ZnBeS2 [P-4m2, no. 115] | G0W0 with spin-orbit coupling | calculated band gap 4.62 eV
CdHg3S4 [R3m, no. 160], 0.5 GPa | HSE06 | calculated band gap 0.72 eV
Na6CoSe4 [P63mc] | HSE06 | calculated band gap 2.83 eV
LaAgCdF6 [P4_2nm, no. 102] | HSE06 | calculated band gap 4.23 eV